YSc₃Al₄Sn₄ (Cm)
functional: DFT (r2SCAN)
unit cell volume: 524.4 Å³
number of formula units Z: 2

Ag2AuPS4 (Fmm2)
functional: DFT (r2SCAN)
cell volume (Z = 4): 713.6 Å³

ZrTiPt (I4mm)
functional: DFT (r2SCAN)
cell volume: 107.6 Å³
number of formula units Z: 2

In₂Ga₃As₂Sb₃ (Imm2)
functional: PET-OMAD-S+D3(BJ) (machine-learned potential)
cell volume: 548.4 Å³
number of formula units Z: 2